DFT results

formula & symmetry & case & theory & remark & result \\
\hline
CuTcO₄ & R3̄ & - & r2SCAN+U+rVV10 & - & calculated band gap E_g 1.70 eV \\
Bi8Se9 & R-3m & dilute Si solute & r2SCAN+rVV10 & it replaces Bi & enthalpy of solution at saturation 1.21 eV; solute misfit volume -15.2 Å³ per solute atom \\